DFT results

* B2AlN3 in I-4m2: DFT-PBEsol mean atomic volume 7.3 Å³ per atom
* AgSbPoI2 in R3m: HSE06+D3 calculated energy band gap 0.86 eV
* Na8Pd3As in R3m: DFT (r2SCAN) density 3.00 g/cc, signed distance to the hull of all other phases (positive above) 74 meV per atom, cohesive energy 2.16 eV per atom, total DOS at the Fermi energy 0.66 per eV per atom
* Re3P in C2/m: DFT-PBE bulk modulus K 261 GPa
* 1T'-TaTe2 in C2/m: r2SCAN+rVV10 net magnetization 0.00 Bohr magnetons per atom
* ScNbS2 in R-3m, no spin: DFT (r2SCAN) density 4.99 g/cc, cohesive energy 5.45 eV per atom, total DOS at the Fermi energy 0.73 per eV per atom
* GaAlPSb in Pmm2: TPSS calculated energy band gap 0.35 eV
* delafossite CuInO2 in R-3m: PET-OMAD-S (machine-learned potential) lowest zone-center optical phonon frequency (negative if imaginary) 117.8 cm-1
* CaAgTeF in P4/nmm: DFT (r2SCAN) calculated energy band gap 1.96 eV
* Ti2NiH4 in I4/mmm: DFT-PBE heat of formation -0.37 eV per atom
* Cs3Co2Fe3O10 in C2: r2SCAN+U signed distance to the hull of all other phases (positive above) 39 meV per atom
* MgGeO2 in R-3m: DFT-PBEsol lowest zone-center optical phonon frequency (negative if imaginary) -100.2 cm-1, mean clamped-ion dielectric constant 6.551, directionally averaged long-wavelength refractive index 2.559
* BiI3 in P-31m, two-dimensional structure, 1 layer: PBE+D3(BJ) cleaving energy 0.20 J m-2
* Ra2CrWO6 in I4/mmm, double counting: following, kelvin: 600: PBEsol+DMFT at 600 K, paramagnetic DMFT bandgap Eg in the PM phase 2.2 eV, maximum persistent local moment μ_loc (one Cartesian component, paramagnetic DMFT) 3.9 μB, max. local √⟨m_z²⟩ (DMFT) 3.92 μB
* Mg2NiH4 in Imm2: DFT (r2SCAN) heat of formation -0.26 eV per atom
* Li5CuO3 in Cmme: DFT (r2SCAN) heat of formation -1.71 eV per atom
* LiTaS3 in R3c: DFT (r2SCAN) calculated minimum direct band gap 1.242 eV
* CaPbPoTe in P4/mmm: r2SCAN+rVV10 mean atomic volume 34.4 Å³ per atom
* VOCl in Pmmn, two-dimensional structure, 2 layers: PBE+D3(BJ) cleaving energy 0.27 J m-2
* LaTe in P6_3/mmc: DFT-PBEsol lowest zone-center optical phonon frequency (negative if imaginary) 95.62 cm-1
* Li2ZnCdAs2 in P-4m2: r2SCANh calculated energy band gap 1.30 eV
* C in Fmmm, two-dimensional structure, 2 layers: rVV10 cleaving energy 0.44 J m-2
* Li4H3Cl in Pm-3m: PET-OMAD-S (machine-learned potential) ΘD (elastic) 710.2 K
* K3Au3Bi2 in C2/m: r2SCAN+rVV10 net magnetization 0.00 Bohr magnetons per atom